Simulation summary

Task: estimate the r2SCAN+rVV10 result for Ba12Sb5P2 (C2/m).
Answer: energy above the convex hull 101 meV atom⁻¹, cohesive energy per atom 3.65 eV per atom, density of states at the Fermi energy 0.17 per eV per atom, unrenormalized Sommerfeld coefficient γ_0 7.8 mJ/(mol K²), ρ 4.26 g cm⁻³ and heat of formation with spin-orbit effects included -1.136 eV per atom

Task: estimate the r²SCAN result for TiPSe (Immm).
Answer: energy above the convex hull 41 meV atom⁻¹, cohesive energy per atom 4.58 eV per atom, density of states at the Fermi energy 0.14 per eV per atom, unrenormalized Sommerfeld coefficient γ_0 0.99 mJ/(mol K²) and ρ 5.25 g cm⁻³